{"formula": "CrMnSi2", "sg": "P2_1, #4", "xc": "r²SCAN", "elastic tensor component C44 [GPa]": 123, "elastic tensor component C55 [GPa]": 122, "elastic tensor component C66 [GPa]": 120, "elastic tensor component C15 [GPa]": -2.4, "elastic tensor component C25 [GPa]": -2.4, "elastic tensor component C35 [GPa]": -4.3}
{"formula": "LaRhCu", "sg": "Imma", "xc": "r²SCAN", "elastic tensor component C44 [GPa]": 33.3, "elastic tensor component C55 [GPa]": 34.1, "elastic tensor component C66 [GPa]": 7.1}
{"formula": "Ca5Ni17Ge8", "sg": "Amm2, #38", "xc": "r²SCAN", "elastic tensor component C44 [GPa]": 57.7, "elastic tensor component C55 [GPa]": 50.9, "elastic tensor component C66 [GPa]": 57.1}
{"formula": "Ag3PS4 (silver orthothiophosphate)", "sg": "Pmn2_1, #31", "xc": "r²SCAN", "elastic tensor component C44 [GPa]": 11.3, "elastic tensor component C55 [GPa]": 12.9, "elastic tensor component C66 [GPa]": 12.4}